Calculated properties

* orthorhombic HgCl2 [#62]: LAK unit cell volume 337.3 Å³, number of atoms in the cell 12, volume per atom 28.11 Å³
* ErIrPtSi2 [P4/nmm]: DFT-PBE unit cell volume (10 atoms) 168.6 Å³
* orthorhombic K2Mg2SbBi [#51]: DFT (r2SCAN) unit cell volume 393.0 Å³, number of atoms in the cell 12
* orthorhombic NiSi [#65]: MACE-MPA-0 (machine-learned potential) unit cell volume (4 atoms) 44.52 Å³, volume per atom 11.13 Å³
* ZrGeSiN4 [Cm]: DFT-PBEsol unit cell volume (Z = 4) 304.1 Å³
* orthorhombic MnCoNi14 [#38]: DFT (r2SCAN) unit cell volume (Z = 2) 342.7 Å³
* monoclinic C14H19NO [#4]: r2SCAN+rVV10 unit cell volume 581.0 Å³, number of atoms in the cell 70, volume per atom 8.300 Å³
* triclinic CuPdSe2 [#2]: DFT (r2SCAN) unit cell volume (8 atoms) 167.0 Å³, volume per atom 20.88 Å³
* Ti2VTeSe4 [P3]: r2SCAN+rVV10 unit cell volume 1046 Å³, number of atoms in the cell 48
* monoclinic KNa2In3I6 [#12]: r2SCAN+rVV10 unit cell volume (Z = 2) 932.6 Å³
* MgScNi4 [F-43m]: vdW-DF-C09 unit cell volume (Z = 4) 307.9 Å³
* TaRhNiCu [I-4m2]: MACE-MPA-0 (machine-learned potential) unit cell volume (Z = 2) 109.5 Å³